First-principles data

CoNi$_{2}$B$_{3}$ (Cmcm) | r2SCAN | magnetic moment: 0.00 μB/formula unit
InIrO$_{4}$ (Cmmm) | PBEsol | magnetic moment: 0.00 μB/formula unit
CuO$_{2}$ (Fd-3m) | PBE+U (remark: another spin order may be lower) | magnetic moment: 1.01 μB/formula unit
Ba4OCl6 (P63mc) | r2SCAN | magnetic moment: 0.00 μB/formula unit
Ag$_{5}$AlS$_{4}$ (P2$_{1}$2$_{1}$2$_{1}$) | r²SCAN+rVV10 | magnetic moment: 0.00 μB/formula unit
YFe$_{2}$B$_{2}$ (I4/mmm) | r2SCAN | magnetic moment: 2.12 μB/formula unit
Y3Al4 (Immm) | r2SCAN (remark: the magnetic order is undecided) | magnetic moment: 0.99 μB/formula unit
BaTiO$_{3}$ (I4cm) | r2SCAN | magnetic moment: 0.00 μB/formula unit
Tl$_{12}$Ti$_{5}$O$_{16}$ (I-43m) | r2SCAN | magnetic moment: 0.00 μB/formula unit
Zr$_{2}$Se$_{3}$ (C2/m) | r2SCAN | magnetic moment: 0.00 μB/formula unit
Pt2AlP (Pmn21) | r2SCAN | magnetic moment: 0.00 μB/formula unit
MnTiAsSb (P3m1) | PBE (remark: another spin order may be lower) | magnetic moment: 3.35 μB/formula unit
Ag$_{2}$TeO$_{3}$ (P2$_{1}$/c) | HSE06+D3 | magnetic moment: 0.00 μB/formula unit
Mg$_{2}$FeWO$_{6}$ (P1) | r²SCAN+U | magnetic moment: 0.00 μB/formula unit
Mn2CoAl (F-43m) | r²SCAN+rVV10 (remark: doubtful: the run may have ended in a false, metastable or unconverged electronic or spin state) | magnetic moment: 8.0 μB/formula unit
Rb$_{3}$NaNi$_{2}$F$_{8}$ (P-3m1) | r2SCAN (remark: another spin order may be lower) | magnetic moment: 4.00 μB/formula unit